Simulation summary

* CaBeSbH (P3m1, no. 156): AM05 cell volume V (Z = 1) 67.14 Å³
* monoclinic Ag3VO4: MACE-MPA-0 (machine-learned potential) volume of the unit cell 503.5 Å³, number of atoms in the cell 32, volume per atom 15.74 Å³
* Er2Cr15Ga2C3 (R-3m, no. 166): DFT (PBE) cell volume (hexagonal axes, Z = 3) 828.3 Å³, volume per atom 12.55 Å³
* HgTl2PbBr4 (C2/m, no. 12): DFT (PBEsol) unit cell volume (16 atoms) 516.0 Å³
* HfTi3S8 (R-3m, no. 166): DFT (PBEsol) unit cell volume (hexagonal axes) 698.8 Å³, number of atoms in the cell 36, volume per atom 19.41 Å³
* AlO(OH) (R3m, no. 160): DFT (PBEsol) volume of the conventional unit cell (hexagonal axes, Z = 3) 93.60 Å³, volume per atom 7.800 Å³
* CuPt-ordered In2AsSb: PET-MAD-S 1.6 (machine-learned potential) volume of the unit cell (hexagonal axes) 379.0 Å³, number of formula units Z 3
* SrLa2RuO6 (R-3, no. 148): DFT (PBEsol) volume of the unit cell (hexagonal axes) 435.0 Å³, number of atoms in the cell 30, volume per atom 14.50 Å³
* double perovskite La2NiOsO6: r2SCAN meta-GGA unit-cell volume 247.4 Å³, number of formula units Z 2, volume per atom 12.37 Å³
* W2MoC2Si (Amm2): r2SCAN meta-GGA unit cell volume 145.9 Å³, number of atoms in the cell 12, volume per atom 12.16 Å³
* Ru4Pt4Sb (Cmmm): r2SCAN meta-GGA cell volume V 285.7 Å³, number of atoms in the cell 18
* Ca4Au4Bi3As (Imm2): DFT (PBEsol) unit cell volume 593.4 Å³, number of formula units Z 2
* ZrWSe4 (Pc, no. 7): DFT (PBE) unit cell volume 272.6 Å³, number of atoms in the cell 12
* V6PtPd (P4/mmm, no. 123): r2SCAN meta-GGA volume of the conventional unit cell 109.6 Å³, number of formula units Z 1
* Ge2ICl3 (Pm, no. 6): r2SCAN meta-GGA unit cell volume (6 atoms) 215.4 Å³
* monoclinic LaTaO4: PET-OMat-S (machine-learned potential) unit cell volume 334.8 Å³, number of formula units Z 4
* WReON3H2 (Pm, no. 6): r2SCAN+rVV10 unit cell volume 73.60 Å³, number of atoms in the cell 8, volume per atom 9.200 Å³
* NiPS3 (C2/m, no. 12): RPBE (remark: it relaxed far from the starting structure) unit cell volume (20 atoms) 496.0 Å³, volume per atom 24.80 Å³
* Tl4C3 (R-3m): PET-OMat-S (machine-learned potential) cell volume V (hexagonal axes) 418.3 Å³, number of atoms in the cell 21, volume per atom 19.92 Å³
* P4Se3 (R-3m, no. 166): rVV10 volume of the conventional unit cell (hexagonal axes) 444.4 Å³, number of formula units Z 3
* ScAg4 (I4/m, no. 87): r2SCAN meta-GGA unit cell volume 177.4 Å³, number of formula units Z 2, volume per atom 17.74 Å³
* AlIn2Ga3PAs5 (R3, no. 146): DFT-LDA unit cell volume (hexagonal axes, Z = 3) 843.1 Å³, volume per atom 23.42 Å³
* La5Bi (Cmmm): r2SCAN meta-GGA unit cell volume 416.8 Å³, number of atoms in the cell 12
* PTaO4 (Cmmm, no. 65): DFT-LDA cell volume V (12 atoms) 111.1 Å³